First-principles data

rhombohedral PdCoO2(01-12)/cubic RuAl(110) junction by r²SCAN+rVV10 -> interfacial work of separation 2.83 J m⁻², shortest film–substrate distance 1.96 Å, work function difference (PdCoO2 minus RuAl) 0.34 eV
orthorhombic perovskite-type CaSnO3(001)–Pd(001) interface by r²SCAN+rVV10 (remark: this method failed a lab check: a work of adhesion's change between two substrates) -> interfacial work of separation 1.65 J m⁻², W_adh (upper limit 2 × metal surface energy) 1.65 J m⁻², contact angle 102 deg
cubic LaPd3(100)/cubic TbNiSb(100) junction by r²SCAN+rVV10 (remark: this method failed a lab check: work of separation) -> interfacial work of separation 2.81 J m⁻²
F-43m ZnSe(110) on Pnma LaScO3(001), fit 2 by r²SCAN+rVV10 -> interfacial work of separation 1.12 J m⁻², shortest film–substrate distance 1.94 Å, interfacial dipole 1.17 eV
hexagonal WC(10-10)/hexagonal BeO(11-20) junction by r²SCAN+rVV10 (remark: this method failed a lab check: work of separation) -> interfacial work of separation 0.38 J m⁻²
cubic BaSe(100)/tetragonal BaO2(001) junction by r²SCAN+rVV10 -> interfacial work of separation 0.460 J m⁻², shortest film–substrate distance 2.72 Å, interfacial dipole 0.311 eV
Ru(0001) on ZrC(001) (rock salt structure) by r²SCAN+rVV10 -> interfacial work of separation 3.42 J m⁻², W_adh (upper limit 2 × metal surface energy) 3.42 J m⁻², contact angle 87 deg, film–substrate separation 1.56 Å
trigonal CaCd2As2(0001)/hexagonal WS2(0001) junction by r²SCAN+rVV10 -> interfacial work of separation 0.47 J m⁻², shortest film–substrate distance 2.89 Å, interfacial dipole -0.72 eV
cubic ScN(100)/cubic HfPdSn(100) junction by r²SCAN+rVV10 -> interfacial work of separation 1.09 J m⁻², shortest film–substrate distance 2.12 Å, interfacial dipole -0.540 eV
hexagonal NbN(10-10)/α-Zn2SiO4(11-20) junction by r²SCAN+rVV10 (remark: this method failed a lab check: work of separation) -> interfacial work of separation 1.02 J m⁻²
fcc Rh(111)/trigonal SrSb2O6(11-20) junction by r²SCAN+rVV10 (remark: this method failed a lab check: work of separation) -> interfacial work of separation 1.93 J m⁻²
I-42d CdSnP2(110) on I-42d ZnGeAs2(110) by r²SCAN+rVV10 -> interfacial work of separation 1.71 J m⁻², shortest cross-interface distance d_min 2.32 Å, interfacial dipole -0.06 eV
spinel ZnRh2O4(100)/orthorhombic Zn2SnO4(001) [spinel (100)] junction by r²SCAN+rVV10 -> interfacial work of separation 1.59 J m⁻², shortest film–substrate distance 1.89 Å, interfacial dipole 0.327 eV
rhombohedral La4Ti3O12(01-12)/InSe(0001) (P6_3/mmc) junction by r²SCAN+rVV10 -> interfacial work of separation 0.354 J m⁻², shortest film–substrate distance 3.08 Å, interfacial dipole -0.280 eV
trigonal ZrSe2(0001)/orthorhombic Ta3N5(001) junction by r²SCAN+rVV10 -> interfacial work of separation 0.491 J m⁻², shortest film–substrate distance 2.92 Å, interfacial dipole 0.214 eV
Bi(0001) on RhSi(001) (FeSi structure) by r²SCAN+rVV10 -> interfacial work of separation 0.94 J m⁻², W_adh (upper limit 2 × metal surface energy) 0.62 J m⁻², contact angle 0 deg, film–substrate separation 2.49 Å